| crystal | space group | case | method | remark | E_f [eV per atom] | lab value |
|---|---|---|---|---|---|---|
| In5Rh2Ca | Immm, no. 71 | - | r2SCAN | - | -0.45 | - |
| Cd3Zn2STe4 | R3m | - | PET-OMAD-S+D3(BJ) (machine-learned potential) | - | -0.35 | - |
| Hf3SiC | Cmcm | - | r²SCAN+rVV10 | - | -0.89 | - |
| Sn2Te3 | P1 | - | r2SCAN | - | -0.15 | - |
| Zn4MgO5 | C2/m, no. 12 | - | HSE06 | - | -1.69 | - |
| GaBAs2 | R3m | - | PBEsol | - | 0.03 | - |
| Y2GeRuO8 | C2, no. 5 | - | r2SCAN | - | -2.44 | - |
| CuLiSc4 | Cmmm, no. 65 | - | HSE06 | - | -0.02 | - |
| Bi2STeCl2 | P3m1, no. 156 | - | PET-MAD-S 1.6+D3(BJ) (machine-learned potential) | - | -0.77 | - |
| KSr2Ni2O6 | P-1 | - | r²SCAN+U | - | -1.83 | - |
| Zr4Co3 | C2/m | - | r2SCAN | - | -0.10 | - |
| Y3Ag3Ga8 | Immm | - | r2SCAN | - | -0.51 | - |
| Bi6TeO12 | R-3, no. 148 | - | r2SCAN | - | -1.28 | - |
| CaGe2O5 | P-1 | - | HSE06 | doubtful: it includes the strain energy of another functional's geometry | -2.20 | - |
| NH6AsO4 | I-42d | - | HSE06 | - | -0.92 | formation enthalpy = -1059.8 kJ/mol (single crystal, 298.15 K) |
| Cs2Cu2VTe4 | C222 | - | r²SCAN+rVV10 | - | -0.69 | - |
| NbSbP2O10 | P4mm, no. 99 | - | PBEsol | - | -2.14 | - |
| AlGa2Ir3 | P4/mmm, no. 123 | - | r²SCAN-L | - | -0.59 | - |
| Pt8Zr3Hf | Immm, no. 71 | - | rVV10 | doubtful: it includes the strain energy of another functional's geometry | -0.99 | - |
| V4MoSc | F-43m, no. 216 | - | MS2 | doubtful: it includes the strain energy of another functional's geometry | 0.15 | - |
| AgCuY2O4 | P-3m1, no. 164 | 2:2 superlattice | LDA | doubtful: it includes the strain energy of another functional's geometry | -2.57 | - |
| InNiMg4 | C2/c, no. 15 | - | r2SCAN | - | -0.12 | - |
| GaSc3N4 | Cmmm, no. 65 | - | HSE06 | - | -1.58 | - |
| CrVO4-type TiPO4 | Cmcm | - | r²SCAN+U | - | -2.88 | - |
| Mg3Si4O10(O2) | Cc | - | r²SCAN+rVV10 | - | -2.83 | - |
| K3PoS2 | P-62m, no. 189 | - | r²SCAN+rVV10 | - | -0.98 | - |
| Cu2Ca5N4 | P4/ncc, no. 130 | - | r²SCAN+rVV10 | - | -0.83 | - |
| C2H3N | Cmc21, no. 36 | - | r²SCAN+rVV10 | - | -0.01 | - |
| AlxMn1−xAs (x = 0.733) | F-43m, no. 216 | random solid solution | r2SCAN | - | -0.47 | - |
| Ni2NbB2 | I4/mmm, no. 139 | - | r2SCAN | - | -0.55 | - |
| Al4W | Cm, no. 8 | - | HSE06 | - | -0.19 | - |
| Ni3Ca | P63/mmc, no. 194 | - | r2SCAN | - | -0.04 | - |